Calculated properties

According to r2SCAN+rVV10, the (001) surface of AlOCl [Pmmn] (ending in Cl over Al) has a cleavage energy of 15.6 meV/Å² and a tensile surface stress averaged over directions of 0.0 N/m.